Calculated properties

Q: What does r²SCAN give for δ′-dititanium nitride?
A: The electron phonon coupling lambda is 0.34, the three lowest branches share of lambda is 41 %, the superconducting temperature is 0.00 K, the superconducting temperature anisotropic is 0.13 K, the Sommerfeld coefficient with phonon enhancement is 3.9 mJ/(K² mol of formula units) and the states of both spins at Fermi level is 0.41 per eV per atom.

Q: What does HSE06 + spin-orbit coupling give for p-type conduction in KInTe₂ (I4/mcm, #140)?
A: The Seebeck coefficient at 300 K (doping 1e+18 per cm³) is 582 μV/K, the Seebeck coefficient at 300 K (doping 1e+19 per cm³) is 385 μV/K, the Seebeck coefficient at 300 K (doping 1e+20 per cm³) is 193 μV/K and the Seebeck coefficient at 300 K (doping 1e+21 per cm³) is 51 μV/K.